formula; symmetry; method; result
Sc3OsAl5; P-62m; DFT (r2SCAN); "cell volume 164.1 Å³; number of formula units Z 1"
manganese titanate-II; -; DFT-PBEsol; "cell volume V (hexagonal axes) 311.8 Å³; number of formula units Z 6; volume per atom 10.39 Å³"
Ca2Ni4RhAs3; P-4m2, No. 115; DFT (r2SCAN); "volume of the conventional unit cell (Z = 1) 159.3 Å³; volume per atom 15.93 Å³"
CdZn2Se3; P3m1, No. 156; DFT-PBE; "cell volume 153.5 Å³; number of formula units Z 1"